Simulation summary

Q: What does PBEsol give for LaSr [P3̄m1, No. 164]?
A: The lowest optical phonon at the zone centre (negative if imaginary) is 30.34 cm⁻¹, the resistivity from phonons at 300 K (in the basal plane) is 186.5 μΩ cm, the resistivity from phonons at 300 K (along c) is 122.3 μΩ cm, the electron-phonon coupling constant λ is 1.022 and the electrons' mean free path at 300 K is 2.034 nm.

Q: What does r²SCAN+rVV10 give for SnGe₃O₄ [Pm, No. 6]?
A: The lowest optical phonon at the zone centre (negative if imaginary) is 39.86 cm⁻¹.

Q: What does PET-OMAD-S (machine-learned potential) give for Al₃PdCa₂ [P6₃/mmc, No. 194]?
A: The lowest optical phonon at the zone centre (negative if imaginary) is 103.9 cm⁻¹.

Task: estimate the rVV10 result for Ti₃S₂Te₄ [P3m1, No. 156] (at a pressure of 2 GPa).
Answer: lowest optical phonon at the zone centre (negative if imaginary) 26.10 cm⁻¹

Task: estimate the r2SCAN result for GaIn₄NSb₄ [R3m, No. 160].
Answer: lowest optical phonon at the zone centre (negative if imaginary) 24.93 cm⁻¹

Task: estimate the PET-OMat-S (machine-learned potential) result for ZnAlAsSe [R3m].
Answer: lowest optical phonon at the zone centre (negative if imaginary) 63.17 cm⁻¹

Task: estimate the PBEsol result for zirconium molybdate [Pmn2₁, No. 31].
Answer: lowest optical phonon at the zone centre (negative if imaginary) 28.15 cm⁻¹, mean electronic relative permittivity 3.754 and long-wavelength refractive index (mean over directions) 1.937

Q: What does r2SCAN give for zircon-type scandium vanadate [I4₁/amd, No. 141]?
A: The lowest optical phonon at the zone centre (negative if imaginary) is 104.1 cm⁻¹.

Q: What does PBEsol give for Si₅C₂Ge₃ [R3m, No. 160] (at a pressure of 4 GPa)?
A: The lowest optical phonon at the zone centre (negative if imaginary) is 54.80 cm⁻¹.

Task: estimate the HSE06 result for In₂CdPt₉ [P3̄m1, No. 164].
Answer: lowest optical phonon at the zone centre (negative if imaginary) 63.99 cm⁻¹

Q: What does PET-OMat-S (machine-learned potential) give for LaLuO3 [P3m1]?
A: The lowest optical phonon at the zone centre (negative if imaginary) is 93.66 cm⁻¹.

Task: estimate the Hartree-Fock result for Cd₂RbBO₃BrCl [R3, No. 146].
Answer: lowest optical phonon at the zone centre (negative if imaginary) 27.60 cm⁻¹

Task: estimate the PBEsol result for D022 Pd₃V [I4/mmm, No. 139] (sheared by +3% between the [100] and [001] axes).
Answer: lowest optical phonon at the zone centre (negative if imaginary) 145.5 cm⁻¹

Task: estimate the PBEsol result for Hf₂GeN₄ [I4̄2d, No. 122] (under uniaxial strain of +2.4% in the [001] direction).
Answer: lowest optical phonon at the zone centre (negative if imaginary) 75.43 cm⁻¹, mean electronic relative permittivity 7.713, long-wavelength refractive index (mean over directions) 2.777 and birefringence (extraordinary less ordinary index) 0.136

Task: estimate the SevenNet-0 (machine-learned potential) result for RuSr₂BO₆ [Fm3̄m, No. 225] (remark: not the ground state).
Answer: lowest optical phonon at the zone centre (negative if imaginary) -690.4 cm⁻¹

Q: What does r²SCAN+rVV10 give for Ge2SSe3 [P-1]?
A: The lowest optical phonon at the zone centre (negative if imaginary) is 82.22 cm⁻¹.